Computed values

Compound, Symmetry, Theory, Result
Fe3CoSi4, R3, DFT (PBE), "volume of the conventional unit cell (hexagonal axes, 24 atoms) 265.2 Å³"
Sr2Pb, Cmce, r2SCAN meta-GGA, volume of the conventional unit cell 1845 Å³; number of formula units Z 16
SrV7O12, R-3, PBE+U, volume of the conventional unit cell (hexagonal axes) 660.0 Å³; number of formula units Z 3
PdAl, "P2_13, No. 198", DFT-LDA, volume of the conventional unit cell 111.2 Å³; number of atoms in the cell 8; volume per atom 13.90 Å³
Ba2PdAg, "Fm-3m, No. 225", r2SCAN meta-GGA, volume of the conventional unit cell (Z = 4) 497.0 Å³
CaTa2O6, C2/m, r2SCAN meta-GGA, volume of the conventional unit cell 247.5 Å³; number of atoms in the cell 18; volume per atom 13.75 Å³
CuAu-ordered Ga2PAs, -, r2SCAN+rVV10, volume of the conventional unit cell (4 atoms) 85.15 Å³
Ti3Hg2C2, "R-3m, No. 166", r2SCAN meta-GGA, volume of the conventional unit cell (hexagonal axes) 302.4 Å³; number of formula units Z 3
Mg2NiF6, "P4_2/mnm, No. 136", r2SCAN meta-GGA, volume of the conventional unit cell (Z = 2) 196.6 Å³
LiSbTe2, R-3m, PET-OMat-S (machine-learned potential), "volume of the conventional unit cell (hexagonal axes, 12 atoms) 345.3 Å³"
ScRh8, "I4/mmm, No. 139", r2SCAN meta-GGA, volume of the conventional unit cell 256.7 Å³; number of formula units Z 2
Mg6ZnAl, Pm-3, MS-PBEl, volume of the conventional unit cell 168.1 Å³; number of formula units Z 1
CaCoNi4, "P6/mmm, No. 191", r2SCAN meta-GGA, volume of the conventional unit cell (Z = 3) 243.5 Å³
NaLiTe2O6, "R3, No. 146", r2SCAN meta-GGA, volume of the conventional unit cell (hexagonal axes) 375.9 Å³; number of atoms in the cell 30; volume per atom 12.53 Å³
MoRh2Cu, "I4/mmm, No. 139", r2SCAN meta-GGA, volume of the conventional unit cell 108.8 Å³; number of atoms in the cell 8; volume per atom 13.60 Å³
BaSr5Pt3, "P2/m, No. 10", r2SCAN meta-GGA, volume of the conventional unit cell 695.7 Å³; number of atoms in the cell 18